| Formula | Symmetry | Case | Theory | Band gap of the bands used, in HSE06 with spin-orbit coupling [eV] |
|---|---|---|---|---|
| Cs2PdC2 | P-3m1 | temperature: 600, bands: hse06, carriers: electrons, doping: 19 | r2SCAN's bands fitted to HSE06's (with spin-orbit coupling) | 2.49 |